r2SCAN+rVV10 predicts that triclinic C20H8F6O6 in No. 2 has a formation energy relative to the convex hull of 408 meV per atom, a cohesive energy (E_coh) of 5.33 eV per atom and a density of 1.77 g/cm³.
DFT (r2SCAN) gives monoclinic Ca2Mn2Ge2N in No. 12 a 44 component of the elastic stiffness tensor in Voigt notation of 66.7 GPa, a 55 component of the elastic stiffness tensor in Voigt notation of 64.8 GPa, a 66 component of the elastic stiffness tensor in Voigt notation of 53.4 GPa, a 15 component of the elastic stiffness tensor in Voigt notation of 9.1 GPa, a 25 component of the elastic stiffness tensor in Voigt notation of 4.9 GPa and a 35 component of the elastic stiffness tensor in Voigt notation of 3.4 GPa.
r2SCAN+rVV10 shifted to the HSE06 gap gives triclinic C14H13NO3S in No. 2 an optical absorption edge at 1 μm⁻¹ (direct transitions only) of 3.77 eV, a theoretical absorption edge offset above E_g of 0.10 eV, an optical absorption edge at 10 μm⁻¹ (direct transitions only) of 3.77 eV, a direct optical absorption coefficient α at λ = 589 nm of 0.00 per μm and an ideal PCE at 0.5 μm absorber thickness (direct transitions only) of 0.3 %.
r2SCAN+D3(BJ) gives tetragonal hafnium silicide Hf3Si2 in No. 127 a DOS near E_F (about ±0.4 eV) of 0.612 states/eV per atom.